Calculated properties

Within r²SCAN+rVV10, Rb4H2BrCl (space group No. 10) is found to have an electron effective mass perpendicular to the ab plane of 0.43 mₑ, a me* along a of 0.54 mₑ and an electron effective mass me* along the b direction of 0.54 mₑ. tetragonal PbTeO3 was studied in DFT-r2SCAN, where its electron mass m* in the basal (ab) plane equals 0.80 mₑ and its electron effective mass along c equals 1.1 mₑ. Within DFT-r2SCAN, KEu(SO4)2·H2O (space group No. 14) is found to have a me* along a of 35 mₑ. CsSrCdBr5 (space group No. 15) was studied in r²SCAN+rVV10, where its effective electron mass m*e (∥ [10−1]) equals 0.50 mₑ and its me* perpendicular to that axis equals 0.44 mₑ. Within r²SCAN+U, LuTiF6 (space group No. 71) is found to have an electron effective mass me* along the b direction of 3.3 mₑ, a me* along a of 3.3 mₑ and an electron effective mass along c of 13 mₑ. wurtz-stannite Ag2CdGeS4 was studied in DFT-r2SCAN, where its me* along a equals 0.18 mₑ, its electron effective mass along c equals 0.18 mₑ and its electron effective mass me* along the b direction equals 0.19 mₑ. Sr2PbF6 (space group No. 71) was studied in DFT-r2SCAN, where its me* along a equals 0.65 mₑ, its electron effective mass me* along the b direction equals 0.73 mₑ and its electron effective mass along c equals 2.8 mₑ. K3YSc2Se6 (space group No. 12) was studied in r²SCAN+rVV10, where its electron effective mass me* along the b direction equals 0.59 mₑ, its me* (3° from [100]) equals 0.61 mₑ and its conduction-band effective mass at 3° from the normal to the (001) plane equals 1.0 mₑ. Ca5Ge2N6 (space group No. 15) was studied in DFT-r2SCAN, where its electron effective mass me* along the b direction equals 0.29 mₑ, its effective mass mn* for electrons 11° away from [101] equals 0.33 mₑ and its me* (21° from [100]) equals 0.38 mₑ. Within DFT-r2SCAN, Sr3Mg2Cu2P4 (space group No. 164) is found to have an electron mass m* in the basal (ab) plane of 0.64 mₑ and an electron effective mass along c of 0.96 mₑ. Ba2SrS3 (space group Immm) was studied in r²SCAN+rVV10, where its me* along a equals 0.41 mₑ, its electron effective mass along c equals 0.43 mₑ and its electron effective mass me* along the b direction equals 0.50 mₑ. Within DFT-r2SCAN, BiInAl2S6 (space group No. 15) is found to have an effective mass mn* for electrons 17° away from [10−1] of 0.51 mₑ, an effective mass mn* for electrons 18° away from [101] of 1.1 mₑ and an electron effective mass me* along the b direction of 1.5 mₑ. KNiCl3 (space group No. 185) was studied in r²SCAN+U, where its electron effective mass along c equals 42 mₑ. Within DFT-r2SCAN, TiSi2O6 (space group No. 61) is found to have an electron effective mass me* along the b direction of 9.9 mₑ, a me* along a of 12 mₑ and an electron effective mass along c of 20 mₑ. (C4H10N2)(C6H6O2) (space group P-1) was studied in r²SCAN+rVV10, where its me* (5° from [100]) equals 1.1 mₑ, its effective mass mn* for electrons 14° away from [011] equals 8.4 mₑ and its effective mass mn* for electrons 15° away from [1−11] equals 48 mₑ. C9H14N4O4 (space group No. 4) was studied in r²SCAN+rVV10, where its electron effective mass me* along the b direction equals 4.9 mₑ and its effective mass mn* for electrons 4° away from [101] equals 30 mₑ. Ca6As2PN (space group No. 14) was studied in r²SCAN+rVV10, where its electron effective mass me* along the b direction equals 0.31 mₑ, its me* along a equals 0.37 mₑ and its electron effective mass perpendicular to the ab plane equals 0.66 mₑ. Within DFT-r2SCAN, CaHfO3 (space group No. 63) is found to have an electron effective mass me* along the b direction of 0.48 mₑ, an electron effective mass along c of 0.50 mₑ and a me* along a of 1.9 mₑ. Within r²SCAN+U, K2WF6 (space group C2/m) is found to have an electron effective mass me* along the b direction of 4.5 mₑ. Li6OsO6 (space group No. 148) was studied in DFT-r2SCAN, where its electron mass m* in the basal (ab) plane equals 4.8 mₑ and its electron effective mass along c equals 4.5 mₑ. ordered FeSe1.5S0.5 (space group No. 6) was studied in DFT-r2SCAN, where its effective electron mass m*e (∥ [101]) equals 1.1 mₑ, its electron effective mass me* along the b direction equals 2.7 mₑ and its effective mass mn* for electrons 10° away from [10−1] equals 5.1 mₑ. Na3US4 (space group No. 13) was studied in DFT-r2SCAN, where its electron effective mass along c equals 32 mₑ. YMgInS4 (space group No. 74) was studied in DFT-r2SCAN, where its me* along a equals 0.21 mₑ, its electron effective mass along c equals 0.23 mₑ and its electron effective mass me* along the b direction equals 0.25 mₑ. Within DFT-r2SCAN, TaTeO5 (space group No. 1) is found to have an electron effective mass me* (20° off the b-axis) of 0.84 mₑ, an effective mass mn* for electrons 17° away from [11−1] of 1.2 mₑ and an effective mass mn* for electrons 15° away from [101] of 1.8 mₑ.